Calculated properties

compound & symmetry & theory & result \\
\hline
InNb & R-3m & DFT-PBEsol & unit-cell volume (hexagonal axes, 18 atoms) 365.7 Å³ \\
Lu2SbTe & P4/mmm & DFT-PBEsol & unit-cell volume (4 atoms) 106.9 Å³ \\
InPd4Sb3 & Imm2 & DFT-r2SCAN & unit-cell volume (16 atoms) 325.8 Å³ \\
CrMn4S8 & R-3m & DFT-r2SCAN & unit-cell volume (hexagonal axes, 39 atoms) 716.8 Å³ \\
CuFeK3O4 & Cmcm & PBE+U & unit-cell volume 633.6 Å³; number of atoms in the cell 36; volume per atom 17.60 Å³ \\
defect chalcopyrite CdIn2Te4 & I-4 & DFT (LDA) & unit-cell volume 461.5 Å³; number of atoms in the cell 14 \\
NaLiPbSnBi6 & P3m1 & r²SCAN+rVV10 & unit-cell volume 650.0 Å³; number of formula units Z 2; volume per atom 32.50 Å³ \\
1T-NbSe2 & P-3m1 & PBE+D3(BJ) & unit-cell volume (3 atoms) 61.96 Å³; volume per atom 20.65 Å³ \\
Zr2S4Br3Cl & P1 & DFT (LDA) & unit-cell volume (10 atoms) 235.9 Å³ \\
AgPt3 & P4/mmm & DFT-r2SCAN & unit-cell volume 62.96 Å³; number of atoms in the cell 4; volume per atom 15.74 Å³ \\
LuO6Sc3 & P3m1 & MACE-MPA-0 (machine-learned potential) & unit-cell volume 116.1 Å³; number of formula units Z 1 \\
ordered ZnTe0.75Se0.25 & P-43m & DFT-r2SCAN & unit-cell volume 216.5 Å³; number of atoms in the cell 8 \\
GeSbSc2 & Cmcm & DFT-r2SCAN & unit-cell volume 356.0 Å³; number of formula units Z 4 \\
Ba4O3 & R-3m & rev-vdW-DF2 & unit-cell volume (hexagonal axes, Z = 3) 540.1 Å³ \\
Cs2HSbZn & P21/m & DFT-PBEsol & unit-cell volume (10 atoms) 343.4 Å³; volume per atom 34.34 Å³ \\
AlInN4Sc2 & I-4m2 & DFT-PBEsol & unit-cell volume (16 atoms) 175.4 Å³ \\